Simulation summary

Within r²SCAN+rVV10, Ba₂PdBi₃ in Pmm2, orthorhombic is found to have an EFG Vzz (Pd) of -8.32 ×10²¹ V/m², an asymmetry parameter of the electric field gradient at Pd of 0.55, a magnitude of e²qQ/h at the Pd site of 133 MHz and a highest ν_NQR(Pd) of 37.9 MHz.
Within r2SCAN, defect chalcopyrite manganese gallium selenide (T/K = 600) is found to have a median free path ℓ of the phonons that carry heat of 42 nm, a median velocity of the phonons responsible for heat conduction of 2.0 km s⁻¹ and a median relaxation time of heat-carrying phonons of 19 ps.
Within LDA, GaAlP₂ in R3̄m, rhombohedral (+3% isotropic strain within the (0001) plane) is found to have an atomic volume of 21 Å³/atom.
Within r2SCAN, ScZn₄Al in C2/m, monoclinic is found to have an EFG Vzz (Sc) of -1.01 ×10²¹ V/m², an asymmetry parameter of the electric field gradient at Sc of 0.55, a magnitude of e²qQ/h at the Sc site of 5.37 MHz, a highest ν_NQR(Sc) of 1.11 MHz, an EFG Vzz (Zn) of 5.86 ×10²¹ V/m² and an asymmetry parameter of the electric field gradient at Zn of 0.19.
Within r2SCAN, La₂MgPt₄Sn₃ in P4̄m2, tetragonal is found to have a free-carrier plasma energy without interband screening of 3.68 eV, a lowest bare plasma energy over all polarisations of 2.38 eV, a lowest plasmon excitation energy of 12.12 eV, a plasmonic figure of merit −ε′/ε″ at 633 nm of 0.13, a solar energy absorption of an opaque layer of 43 % and a visible light transmittance of a 10 nm film of 35 %.
Within BEEF-vdW, Ta₃Cr₂ in I4/mmm, tetragonal (+1.2% isotropic strain within the (001) plane) is found to have a density of states within about 0.2 eV of the Fermi energy of 1.221 states/eV per atom, an E(ε) − E(0) of 4.413 meV atom⁻¹ and a mean in-plane stress σ∥ (positive = tensile) of 3.920 GPa.
C₅H₅BBrF₄N in C2/c, monoclinic was studied in r²SCAN+rVV10, where its nitrogen 2p occupation number per atom equals 3.5, its occupied N 2p band center relative to the valence band maximum equals -6.11 eV, its bromine 4p occupation number per atom equals 5.0, its occupied Br 4p band center relative to the valence band maximum equals -1.42 eV, its fluorine 2p occupation number per atom equals 5.6 and its occupied F 2p band center relative to the valence band maximum equals -3.20 eV.
BaPt₂Al₂ in I4/mmm, tetragonal was studied in r2SCAN (remark: metallic, and in good metals electrons carry most of the heat), where its carrier thermal conductivity at 300 K according to the Wiedemann–Franz law equals 49 W/m·K, its ratio of bulk to shear moduli (K/G) equals 2.23, its longitudinal elastic wave velocity (vl) equals 3.14 km s⁻¹, its shear wave velocity equals 1.66 km s⁻¹, its Debye velocity equals 1.86 km s⁻¹, its TD equals 198 K and its minimum phonon thermal conductivity equals 0.46 W/m·K.